A-type Lu2O3 in P-3m1 | MACE-MPA-0 (machine-learned potential) | unit-cell volume: 63.48 Å³ | number of formula units Z: 1
LuSeF in No. 166 | PBEsol | unit cell volume (hexagonal axes, 18 atoms): 352.9 Å³
Ni3Sn4 intermetallic in No. 12 | PBEsol | unit-cell volume (14 atoms): 244.4 Å³
Ag3InAl6 intermetallic in No. 164 | r²SCAN | unit-cell volume: 174.0 Å³ | number of formula units Z: 1
sodium tantalum carbide NaTa2C3 in No. 164 | r²SCAN | unit cell volume (6 atoms): 75.24 Å³
CoAl2 in Cmcm | r²SCAN | unit cell volume: 151.5 Å³ | number of atoms in the cell: 12 | volume per atom: 12.63 Å³
Zn5S2SeTe2 in No. 119 | PBEsol | unit cell volume: 462.2 Å³ | number of formula units Z: 2 | volume per atom: 23.11 Å³
GdCoAl4 intermetallic in No. 63 | PBEsol | unit cell volume: 405.5 Å³ | number of formula units Z: 4
CeCo2Ga2 intermetallic in No. 139 | r²SCAN (remark: doubtful) | volume of the conventional unit cell: 163.7 Å³ | number of atoms in the cell: 10
Ba2USe2S2 in I4/mmm | r2SCAN+rVV10 | unit-cell volume (Z = 2): 447.3 Å³ | volume per atom: 31.95 Å³
CoIr5 intermetallic in No. 123 | HSE06 | unit-cell volume (6 atoms): 82.94 Å³
Cs3BiAs2F18 in No. 147 | r²SCAN | cell volume V: 417.7 Å³ | number of atoms in the cell: 24